| Crystal | Symmetry | Functional | Remark | Net moment per formula unit [μB] |
|---|---|---|---|---|
| trigonal MgBe2N2 | P-3m1, trigonal | r²SCAN | - | 0.00 |
| Li3Zn | Fm-3m | r²SCAN | - | 0.00 |
| monoclinic Ba2CuTeO6 | C2/m, monoclinic | PBE | it relaxed far from the starting structure; in its own antiferromagnetic order | 0.00 |
| MnCu5As | P4/mmm | PBEsol+SOC | another spin order may be lower | 4.12 |
| rhombohedral CrAlF6 | R-3, rhombohedral | LDA | - | 3.00 |
| orthorhombic MnFe2Co | Pmmm, orthorhombic | MS2 | another spin order may be lower | 7.99 |
| Eu(SO4)F | Pnma | r²SCAN | - | 6.00 |
| orthorhombic Na2ThIn2Pb3 | Imm2, orthorhombic | r²SCAN+rVV10 | - | 0.00 |
| tetragonal LiPd2Cu | P4/mmm, tetragonal | r²SCAN | - | 0.00 |
| tetragonal CsBaTaO4 | P4/nmm, tetragonal | r²SCAN+rVV10 | - | 0.00 |
| cubic Er4CuS3 | Pm-3m, cubic | r²SCAN | 4f moments left out | 0.00 |
| monoclinic CsUOBr4 | C2/m, monoclinic | r²SCAN+rVV10 | - | 0.00 |
| CeSi | Pnma | AM05 | - | 0.49 |
| cubic Cs2AgBiBr6 | Fm-3m, cubic | r²SCAN+rVV10 | - | 0.00 |
| orthorhombic LiSrCuO3 | Amm2, orthorhombic | r²SCAN+rVV10 | - | 0.00 |
| La2Ru3Fe3Si4 | P2/m | WC | another spin order may be lower | 3.85 |
| CuAl2-type Ta2Ni | - | r²SCAN | - | 0.00 |
| α-MnS | Fm-3m | r²SCAN+rVV10 | - | 0.00 |
| cubic ErAg2In | Fm-3m, cubic | r²SCAN | other calculations of this phase find no net moment | 2.88 |
| rhombohedral Ca3MoO6 | R-3, rhombohedral | r²SCANh | - | 0.00 |
| L12 Fe3Pt | Pm-3m | r²SCAN+SOC | - | 9.32 |
| Sr2YSbO6 | P21/c | r²SCAN | - | 0.00 |
| Cu3(BO3)2 | P-1 | r²SCAN+U+rVV10 | - | 0.00 |
| Cu2MnAl Heusler alloy | - | SCAN | - | 3.8 |